Simulation summary

compound; space group; method; remark; bulk modulus [GPa]
MoW3Te2Se2S4; P3m1, no. 156; r²SCAN+rVV10; -; 54
Sn4PdNi2; R-3m, no. 166; r²SCAN; -; 111
filled skutterudite Ru4BaP12; -; r²SCAN; -; 164
Eu3Ga2As4; C2/c; r²SCAN+rVV10; -; 53
Mg2Sc3B4; P-3m1, no. 164; r²SCAN; -; 97
Cd2Mg2BaTe5; P-4m2, no. 115; r²SCAN; -; 37
Zr9Ga2C6; P-31m; r²SCAN; -; 130
PdNiTi2; P4mm, no. 99; EAM (force field); doubtful: it relaxed to a cell whose proportions differ from the given one's by over 8%; 125
ordered ZnSe0.25Te0.75; P3m1, no. 156; PET-OMat-S (machine-learned potential); -; 45
CoTi5; P4/mmm, no. 123; GGA-PBEsol; -; 132
TiTaNbO4N2; P-1; r²SCAN; -; 252
Pd5Sr4P5; Cmcm, no. 63; r²SCAN; -; 91
TiCdCu2S2Se2; Fmm2, no. 42; GGA-PBEsol; -; 75
NiLiAsO4; P4_122, no. 91; r²SCAN+U; -; 143
Pd6InSn; P4/mmm; r²SCAN; -; 164
Zn3Au4Zr; R-3m, no. 166; r²SCAN; -; 130